Computed values

r2SCAN+rVV10 predicts that P-62m TaN(11-20) on Fm-3m CaTe(100) has a shortest interfacial contact distance of 2.42 Å.
r2SCAN+rVV10 gives monoclinic ScAl₃N₄(010) [wurtzite (11-20)]/trigonal GeO₂(101̄0) a shortest interfacial contact distance of 1.81 Å and a dipole-induced potential shift at the interface of -2.22 eV.
r2SCAN+rVV10 gives D019 Ti₃Al(101̄0)/hexagonal BeO(112̄0) a shortest interfacial contact distance of 2.12 Å and a dipole-induced potential shift at the interface of 0.22 eV.
r2SCAN+rVV10 gives TiSi₂(010) [Fddd]/hexagonal InN(112̄0) a shortest interfacial contact distance of 1.72 Å and a dipole-induced potential shift at the interface of -0.07 eV.